compound  symmetry  case  functional  remark  result
copper gold tantalum telluride (CuAu2TaTe4)  P-42c, #112  -  r2SCAN  -  compression modulus 31 GPa
germanium  -  Si hopping between interstitial positions, net charge 0  r2SCAN  -  three-dimensional migration energy 0.56 eV
calcium cobalt hydride (Ca2CoH5)  I4mm, #107  -  r2SCAN  -  electric field gradient Vzz at Ca -0.93 ×10²¹ V/m²; EFG asymmetry (Ca) 0.04; unsigned quadrupole coupling constant (QCC) of Ca 0.922 MHz; maximum calcium nuclear quadrupole resonance (NQR) frequency 0.197 MHz; electric field gradient Vzz at Co -9.28 ×10²¹ V/m²; EFG asymmetry (Co) 0.00
strontium calcium gold phosphide (SrCaAuP)  F-43m, #216  -  HSE06  -  mass per unit volume 5.955 g/cm^3; avg. NN distance rNN 3.182 angstrom; length of lattice vector a 7.348 angstrom; mean distance d_avg of the 8 nearest atoms from the P site 3.182 angstrom
thallium platinum selenide (TlPt2Se3)  P-3m1, #164  H in an interstitial position (H_i), defect formation energy minimized over growth conditions  r2SCAN with HSE06 band edges  -  formation energy (charge +1, Fermi level at VBM) 1.30 eV; formation energy (charge 0, Fermi level at VBM) 1.96 eV; formation energy (charge -1, Fermi level at VBM) 3.03 eV
film of CuSe2(010) on hexagonal GaN(11-20)  -  -  r2SCAN+rVV10 with HSE06 band edges  this method failed a lab check: a barrier's change between two metals on one substrate  φBn 1.80 eV; φBp 1.40 eV
zinc aluminum selenide  Pm, #6  -  r2SCAN+rVV10  -  distance between the nearest aluminum and selenium atoms 2.30 angstrom; distance between the nearest zinc and selenium atoms 2.43 angstrom
BaLa2RuO7  P21/c  -  r2SCAN  -  me* along c 13 mₑ; conduction-band effective mass along the bc-plane normal 24 mₑ; conduction-band effective mass along b 44 mₑ
LaAlTeO6  P-31c, #163  -  r2SCAN  -  Fröhlich polaron constant α of conduction electrons 2.84; polaron binding energy for electrons 175 meV; effective mass of the electron polaron 1.3 mₑ; Fröhlich electron-phonon coupling parameter for holes 7.13; effective longitudinal optical phonon frequency 59 meV
carbon  Fd-3m, #227  S–Be defect pair (S_C–Be_C)  HSE06  -  binding energy of the complex for (Be_C-S_C)^{0} formed from Be_C^{2-} + S_C^{2+} (energy cost of separating the pair) 6.09 eV; binding energy of the complex for (Be_C-S_C)^{-} formed from Be_C^{2-} + S_C^{+} (energy cost of separating the pair) 3.54 eV
Sn2Se3  R-3c  -  r2SCAN+rVV10  -  CIELAB lightness 69; a* coordinate in CIELAB color space -3; b* -1; C* 3
calcium cobalt oxide (CaCo2O6)  P-31m, #162  uniaxial strain ε = +0.75% along [11-20]  r2SCAN+rVV10  -  DOS spin polarization near EF -100 %; maximum spin magnetic moment on a single atom 1.089 μ_B
Nb-Fe-Ir-Pt compound NbFeIrPt  I-4m2, #119  -  r2SCAN  -  n(Pt 5d) per atom summed over filled states 8.8; centroid of the occupied Pt 5d PDOS (EF = 0) -4.22 eV
beta-gallium(III) oxide  C2/m, #12  vacancy–In defect pair (v_O–In_Ga)  HSE06  -  metastable ε(+/2+) − Ev 3.09 eV; metastable Ec − ε(+/2+) 1.10 eV; metastable ε(0/+) − Ev 2.10 eV; metastable Ec − ε(0/+) 2.09 eV
barium aluminum gallium selenide (BaAlGaSe4)  Ama2, #40  -  r2SCAN  -  minimum optical phonon frequency ω_min at the Γ point (imaginary modes negative) 34.63 cm⁻¹; ⟨ε∞⟩ 5.005; static refractive index n(0) averaged over directions 2.237
Rh2GeSb  P2_1/m, #11  -  r2SCAN  -  bulk resistivity times mean free path along the axis where the product is largest 58.7 ×10⁻¹⁶ Ω m²
potassium hexafluoroaurate  R-3m, #166  -  r2SCAN  -  E_form -1.69 eV/atom
bismuth tantalate  Pnc2, #30  -  r2SCAN  without LO-TO splitting  highest Γ-point phonon frequency 819 cm⁻¹
zinc chromium vanadium oxide (Zn2CrV3O8)  R-3, #148  -  r2SCAN+U  -  n(Zn 3d) per atom summed over filled states 9.9; centre of gravity of the occupied Zn 3d states with respect to the top of the valence band -6.11 eV; n(Cr 3d) per atom summed over filled states 4.1; centre of gravity of the occupied Cr 3d states with respect to the top of the valence band -3.11 eV; n(V 3d) per atom summed over filled states 3.1; centre of gravity of the occupied V 3d states with respect to the top of the valence band -2.55 eV
calcium indium arsenide (Ca3In2As4)  Pnnm, #58  p-type conduction  HSE06 + spin-orbit coupling  -  highest power factor normalised by the relaxation time at 300 K 2.2 ×10¹⁰ W/(m K² s); highest power factor normalised by the relaxation time at 600 K 7.6 ×10¹⁰ W/(m K² s); highest power factor normalised by the relaxation time at 900 K 16 ×10¹⁰ W/(m K² s)
indium molybdenum oxide (InMoO4)  Cmmm, #65  -  r2SCAN+U and HSE06  -  high-frequency dielectric constant ε∞ 5.26; refractive index (RI) 2.29; birefringence δ 0.377; reflectance R (hν < Eg) 0.154; electronic contribution to the polarizability 10.1 Å³ per formula unit; highest longitudinal-optic (LO) polar mode frequency 856 cm⁻¹
zinc-blende ZnS  F-43m  As on S's site  DD-RSH-CAM  -  ε(2+/3+) − Ev 0.03 eV; Ec − ε(2+/3+) 4.06 eV; ε(+/2+) − Ev 0.51 eV; Ec − ε(+/2+) 3.58 eV; ε(0/+) − Ev 0.92 eV; Ec − ε(0/+) 3.16 eV
MgO  Fm-3m  Li on Mg's site, in the growth that favours it most  r2SCAN with HSE06 band edges  further charges may be stable  formation energy (charge 0, Fermi level at VBM) 1.28 eV; formation energy (charge -1, Fermi level at VBM) 2.49 eV
BiVO4  C2221  -  r2SCAN  -  E_form -2.08 eV/atom
Ba2HfIrO6  R-3m  -  r2SCAN  -  computed Eg (insulating spin channel) 3.45 eV
GeIr2Se5  P2/m, #10  -  r2SCAN+rVV10  -  electric field gradient Vzz at Ge -10.3 ×10²¹ V/m²; EFG asymmetry (Ge) 0.38; unsigned quadrupole coupling constant (QCC) of Ge 48.9 MHz; maximum germanium nuclear quadrupole resonance (NQR) frequency 8.06 MHz
Ca-Cu-Ga compound Ca6Cu2Ga  Immm, #71  -  r2SCAN  -  Bader volume averaged over Ca sites 18.7 Å³; Bader volume averaged over Cu sites 37.2 Å³; Bader volume averaged over Ga sites 57.0 Å³
Nd-Rh-In compound NdRhIn5  P4/mmm, #123  -  r2SCAN  -  avg. Bader charge (Nd) 1.25 e; avg. Bader charge (Rh) -0.99 e; avg. Bader charge (In) -0.05 e
yttrium magnesium palladium arsenide (YMgPd5As2)  P4/mmm, #123  -  r2SCAN  -  partial DOS of Y 4d states at EF per eV and Y atom 0.36; partial DOS of Pd 4d states at EF per eV and Pd atom 0.19; partial DOS of As 4s states at EF per eV and As atom 0.043; partial DOS of As 4p states at EF per eV and As atom 0.20
bismuth indium sulfide (BiInS2)  P2_1/m, #11  -  r2SCAN+rVV10  -  avg. Bader charge (Bi) 0.51 e; avg. Bader charge (In) 1.43 e; avg. Bader charge (S) -0.97 e
ordered ScSe0.2S0.8  Immm, #71  -  PBEsol  -  E_form -1.94 eV/atom
strontium cerium vanadium oxide (SrCeV2O8)  I-4m2, #119  -  r2SCAN  -  E_form -3.07 eV/atom